DFT results

[PBEsol+DMFT] MoRh (P4/mmm): linear specific heat coefficient γ = 2.804 mJ/(mol K²)
[DFT (r2SCAN)] cubic AgMgCaSr (F-43m, No. 216): E_above_hull = 118 meV/atom, cohesive energy (E_coh) = 2.20 eV per atom, N(EF) = 0.88 per eV per atom, γ_bare = 8.24 mJ/(mol K²), ρ = 3.54 g/cm3
[DFT (r2SCAN)] trigonal In6MgCa2 (P-3m1, No. 164): E_above_hull = 59 meV/atom, cohesive energy (E_coh) = 2.62 eV per atom, N(EF) = 0.35 per eV per atom, γ_bare = 7.47 mJ/(mol K²), ρ = 5.54 g/cm3
[DFT (r2SCAN)] ReTc2N (P-6m2): E_above_hull = 0.0 meV/atom, cohesive energy (E_coh) = 6.44 eV per atom, N(EF) = 0.44 per eV per atom, γ_bare = 4.16 mJ/(mol K²), ρ = 13.7 g/cm3, spin-orbit-corrected formation energy per atom = -0.216 eV per atom
[a learned potential, harmonic, on a structure that the potential relaxed and DFT didn't] Mn3SiC (Cmcm): first phononic band gap edge ratio from a machine-learned interatomic potential (upper/lower, 1 when there is no gap) = 1.03, ZPE (MLIP) = 57.9 meV/atom, vibrational contribution to the entropy at T = 298 K (ML potential) = 105.5 J/(mol K)
[DFT (r2SCAN)] tetragonal Ga4AuCu3La2 (P-4m2, No. 115): E_above_hull = 35 meV/atom, cohesive energy (E_coh) = 3.98 eV per atom, N(EF) = 0.60 per eV per atom, γ_bare = 14.1 mJ/(mol K²), ρ = 8.29 g/cm3, spin-orbit-corrected formation energy per atom = -0.554 eV per atom
[PBEsol+DMFT] tetragonal CoRu4Hf5 (P4/mmm, No. 123): linear specific heat coefficient γ = 12.25 mJ/(mol K²)
[DFT (r2SCAN)] CrMo (Fd-3m) (remark: doubtful: differences from other cells or methods may come from unequal k-meshes, smearings or other settings): mean coefficient of linear thermal expansion at T = 300 K = 6.457 ppm/°C, mode-averaged Grüneisen parameter at T = 300 K = 1.866, isobaric heat capacity at 300 K = 45.96 J/(mol K), entropy at 298.15 K = 51.92 J/(mol K)
[PBEsol+DMFT] trigonal SnMoZrSe6 (P3m1, No. 156): linear specific heat coefficient γ = 5.553 mJ/(mol K²)
[DFT (r2SCAN)] tetragonal AlFe3Ti2 (P4/mmm, No. 123): E_above_hull = 105 meV/atom, cohesive energy (E_coh) = 4.70 eV per atom, N(EF) = 0.72 per eV per atom, γ_bare = 10.14 mJ/(mol K²), ρ = 6.55 g/cm3
[DFT (r2SCAN)] Hf (P63/mmc): S_vib at 50 K = 7.6 J/(mol K), S_vib at 100 K = 20.2 J/(mol K), S_vib at 200 K = 36.1 J/(mol K), S_vib at 298 K = 45.8 J/(mol K), S_vib at 600 K = 63.0 J/(mol K), S_vib at 1000 K = 75.7 J/(mol K); vs lab value: Hf (α hexagonal): standard entropy 43.6 J/(mol K)
[DFT (r2SCAN)] tetragonal Al2IrCo (P4/mmm, No. 123): E_above_hull = 20 meV/atom, cohesive energy (E_coh) = 5.55 eV per atom, N(EF) = 0.19 per eV per atom, γ_bare = 1.80 mJ/(mol K²), ρ = 10.19 g/cm3, spin-orbit-corrected formation energy per atom = -0.782 eV per atom